Simulation summary

- MgO (100) covered by Ti2O3 (11-20): r2SCAN+rVV10 (remark: this method failed a lab check: work of separation) ideal work of separation 1.07 J/m²
- BaI2 (100) covered by ZnSiAs2 (100): r2SCAN+rVV10 ideal work of separation 0.434 J/m², shortest nearest-neighbour distance across the interface 2.72 angstrom, interfacial dipole 0.211 eV
- Na5NpO6 (010) covered by RbCl (110): r2SCAN+rVV10 ideal work of separation 0.408 J/m², shortest nearest-neighbour distance across the interface 2.78 angstrom, interfacial dipole 0.312 eV
- Fm-3m Ag(111) on R-3m Ba3V2O8(0001): r2SCAN+rVV10 (remark: this method failed a lab check: work of separation) ideal work of separation 0.440 J/m²
- cubic GaN (110) covered by CuAu3 (110): r2SCAN+rVV10 (remark: this method failed a lab check: work of separation) ideal work of separation 1.88 J/m²
- tetragonal BaTiO3 (100) covered by ZrOS (100), coincidence cell 2: r2SCAN+rVV10 ideal work of separation 2.21 J/m², shortest nearest-neighbour distance across the interface 1.91 angstrom, interfacial dipole -0.550 eV
- cubic SrZrO3 (110) covered by HoN (100): r2SCAN+rVV10 ideal work of separation 1.52 J/m², shortest nearest-neighbour distance across the interface 2.14 angstrom, interfacial dipole -0.689 eV
- P-3m1 La2O3(01-11) on Fm-3m SrO(100): r2SCAN+rVV10 ideal work of separation 0.833 J/m², shortest nearest-neighbour distance across the interface 2.37 angstrom, interfacial dipole 0.725 eV
- hexagonal BN (0001) covered by MgBr2 (0001): r2SCAN+rVV10 ideal work of separation 0.254 J/m², shortest nearest-neighbour distance across the interface 3.42 angstrom, interfacial dipole 0.129 eV
- P-3m1 ZrTe2(0001) on Fm-3m CaO(100): r2SCAN+rVV10 (remark: this method failed a lab check: work of separation) ideal work of separation 0.376 J/m²
- AuBr (001) covered by Nb3B2 (110): r2SCAN+rVV10 (remark: this method failed a lab check: work of separation) ideal work of separation 2.56 J/m²
- I-42d CdSiAs2(110) on F-43m AlAs(110): r2SCAN+rVV10 work of separation W_sep 1.63 J/m², smallest atom-to-atom distance between the two slabs 2.40 angstrom, interfacial dipole -0.06 eV
- YCuO2 (11-20) covered by BaZrN2 (001): r2SCAN+rVV10 ideal work of separation 1.42 J/m², shortest nearest-neighbour distance across the interface 2.38 angstrom, interfacial dipole -1.31 eV
- Ce2N2Se (01-11) covered by tetragonal YSi2 (101): r2SCAN+rVV10 (remark: this method failed a lab check: work of separation) ideal work of separation 1.65 J/m²
- hexagonal Si3N4 (10-10) covered by hexagonal BN (0001): r2SCAN+rVV10 ideal work of separation 0.556 J/m², shortest nearest-neighbour distance across the interface 2.00 angstrom, interfacial dipole -1.70 eV
- Au(111) on CaF2(111) (fluorite structure): r2SCAN+rVV10 (remark: this method failed a lab check: a work of adhesion's change between two substrates) ideal work of separation 0.420 J/m², work of adhesion (lesser of the work of separation and twice the metal surface energy) 0.422 J/m², contact angle (CA) 131 degrees
- LaCuOSe (102) covered by ScPd3 (100): r2SCAN+rVV10 (remark: this method failed a lab check: work of separation) ideal work of separation 1.68 J/m²
- rhombohedral LaAlO3 (11-20) covered by Ca2Ge (011): r2SCAN+rVV10 ideal work of separation 1.27 J/m², shortest nearest-neighbour distance across the interface 2.20 angstrom, interfacial dipole -0.52 eV
- MgTi2O5 (001) covered by Ca2Ga2O5 (010): r2SCAN+rVV10 ideal work of separation 2.03 J/m², shortest nearest-neighbour distance across the interface 1.85 angstrom, interfacial dipole -0.14 eV
- CoF2 (100) covered by Zr2N2S (0001): r2SCAN+rVV10 ideal work of separation 1.29 J/m², shortest nearest-neighbour distance across the interface 1.99 angstrom, interfacial dipole -0.527 eV
- GeS (100) covered by Tc (10-10): r2SCAN+rVV10 (remark: this method failed a lab check: work of separation) ideal work of separation 2.51 J/m²
- cubic ZrO2 (111) covered by RuAl2 (001): r2SCAN+rVV10 ideal work of separation 1.19 J/m², shortest nearest-neighbour distance across the interface 1.80 angstrom, interfacial dipole 0.58 eV
- Pt (110) covered by AuSn (10-11), coincidence cell 3: r2SCAN+rVV10 ideal work of separation 3.51 J/m², shortest nearest-neighbour distance across the interface 2.60 angstrom, Φ(AuSn) − Φ(Pt) -1.03 eV
- Im-3m W(110) on Pca21 HfO2(110), fit 3: r2SCAN+rVV10 (remark: this method failed a lab check: work of separation) ideal work of separation 2.13 J/m²